Au3LaLuSc in I4/mmm, no. 139 | HSE06 | calculated band gap 0.00 eV
C13H22O3 in P21 | r²SCAN+rVV10 shifted to the HSE06 gap | refractive index at 589 nm (at 5° from c) 1.60 | refractive index at 589 nm (along b) 1.65 | refractive index at 589 nm (nearly perpendicular to the bc plane) 1.65
Ge2PS3Y6 in C2/m, no. 12 | r2SCAN | energy of formation -1.85 eV/atom
cubic antiperovskite AlLa3N, (110) surface plane, outermost layer half a plane of La, subsurface LaAlN | r²SCAN+rVV10 | surface energy 1.14 J/m2
Ag6F8Ni in R-3, no. 148 | r²SCAN+U | Curie Weiss temperature -0.38 K
Cs4SnTe4 in P-43m, no. 215 | r²SCAN+rVV10 | density 4.37 g/cm³ | energy above competing phases 66 meV/atom | cohesive energy 2.86 eV/atom
ScZrS in P4/nmm | r2SCAN | colour CIELAB (L*) 70 | colour CIELAB (a*) 2 | colour CIELAB (b*) 1 | colour CIELAB (C*) 2
InGa3As2Sb2 in Pmm2, neutral Sb vacancy (next to 2 Ga and 2 In), 32-atom cell | PBEsol | density of states within about 0.4 eV of the Fermi level 0.134 states/eV per atom
Be2CsF8Pu in R32, no. 155 | r²SCAN shifted to the HSE06 gap | refractive index at long wavelengths 1.42 | electronic permittivity 2.01 | refractive index at 589 nm 1.42 | birefringence at long wavelengths 0.002 | birefringence at 589 nm 0.002 | Abbe number 92
silicon dicarbodiimide in Pn-3m, no. 224, n-type carriers | r²SCAN+SOC | Seebeck coefficient at 300 K (doping 1e+18 per cm³) -711 μV/K | Seebeck coefficient at 300 K (doping 1e+19 per cm³) -512 μV/K | Seebeck coefficient at 300 K (doping 1e+20 per cm³) -316 μV/K | Seebeck coefficient at 300 K (doping 1e+21 per cm³) -128 μV/K
ClFK in I4/mmm, no. 139 | r2SCAN | bulk modulus 25 GPa
Nb5CrN6 in C2/m | PBEsol (remark: not the ground state) | volume 10.2 Å³/atom
HfZn3 in R-3m, no. 166 | r2SCAN | calculated band gap with spin-orbit coupling 0.00 eV
BaO3Pd in P63mc, no. 186 | HSE06 (remark: doubtful) | hole mass (harmonic mean over directions) 3.349 m_e
C16H11Cl7CoN3 in P-1, no. 2 | r²SCAN+rVV10 | calculated least direct gap 2.31 eV
Li5BiS4 in Immm | r²SCAN shifted to the HSE06 gap | calculated onset above band gap 0.27 eV | onset of direct absorption at 10 per μm 3.69 eV | direct absorption at 589 nm 0.00 per μm | efficiency of an ideal solar cell 0.5 μm thick by direct absorption 7.4 %
GaAl4As5 in Imm2 | PET-MAD-S 1.6 (machine-learned potential) | shear modulus (Hill average) 39.88 GPa | Young's modulus (Hill average) 99.91 GPa | Poisson's ratio (Hill average) 0.252 | Vickers hardness (empirical estimate) 6.023 GPa | longitudinal speed of sound in a polycrystal 5.485 km/s | transverse speed of sound in a polycrystal 3.156 km/s
PSe3Te3Y8 in R-3m, no. 166 | r²SCAN+rVV10 | absorption of a small sphere in water (400 to 700 nm) 30 μm²/μm³ | absorption of a small sphere in water (700 to 1350 nm) 9.2 μm²/μm³
Al2In2SSe3 in Cm, no. 8 | rMS-RPBEl (remark: doubtful) | mean electron mass 0.51 m_e
TiAgIn2 in P4/mmm | r2SCAN | energy of formation -0.13 eV/atom
SiSn in I-4 | evGW@r²SCAN | calculated band gap 0.90 eV
CaF8Na2W in Pmmm, no. 47 | r²SCAN+U | nearest neighbours (W–F) 2.04 Å | nearest neighbours (Ca–F) 2.26 Å | nearest neighbours (Na–F) 2.26 Å
SbScSe in P4/nmm, no. 129, +1.5% [001] uniaxial strain | MACE-MPA-0 (machine-learned potential) | lowest optical phonon at the zone centre (negative if imaginary) 53.21 cm⁻¹
Ni2O5S in C2/m, no. 12 | r²SCAN+U | energy of formation -1.38 eV/atom
Ba3GeSe5 in Pnma | r²SCAN+rVV10 | electron density of states mass 1.7 m_e | effective density of conduction states at 300 K 5.4e+19 per cm³ | distance to the next conduction band 0.00 eV | hole mass 1.1 m_e | hole density of states mass 1.4 m_e | effective density of valence states at 300 K 4.2e+19 per cm³
La3O3Sb in C2/m, no. 12, hole carriers | r²SCAN+SOC (remark: The undoped crystal's own electrons and holes change the coefficient by 10 μV/K or more up to 10¹⁸ per cm³ at 900 K, and the second set's often at heavier doping and lower temperature too. Those values hang on the gap, and on giving electrons and holes the same relaxation time. r2SCAN usually makes a gap too narrow. HSE06 gives these bands a gap of 1.26 eV) | Seebeck coefficient at 300 K (doping 1e+18 per cm³) 548 μV/K | Seebeck coefficient at 300 K (doping 1e+19 per cm³) 352 μV/K | Seebeck coefficient at 300 K (doping 1e+20 per cm³) 175 μV/K | Seebeck coefficient at 300 K (doping 1e+21 per cm³) 41 μV/K
Al4P6S18 in C2, no. 5, P vacancy (V_P), on the 4c site with fractional coordinates (0.19, 0.19, 0.17) | r²SCAN+rVV10 with HSE06 band edges (remark: further charges may be stable) | emission width at 300 K (hole capture at charge 0) 0.52 eV
lithium hexafluoroplumbate in P-31m, no. 162 | HSE06 | bulk modulus 58 GPa
N2Se2Te in C2/m, no. 12 | r²SCAN+rVV10 | gap slope with pressure 55.1 meV/GPa | calculated gap slope with log volume -0.50 eV | calculated least direct gap slope with log volume 0.22 eV | hydrostatic bulk modulus 9.0 GPa
BiCdRbTe3 in P21/m, no. 11 | r²SCAN+rVV10 | mean Bader basin volume (Rb) 29.6 Å³ | mean Bader basin volume (Bi) 26.6 Å³ | mean Bader basin volume (Cd) 22.5 Å³ | mean Bader basin volume (Te) 46.8 Å³
Ag4Pd2Ti in C2/m, no. 12 | PBEsol | volume 15.8 Å³/atom
Ir3MoTi4 in I4/mmm, no. 139 | MS1 | energy of formation -0.85 eV/atom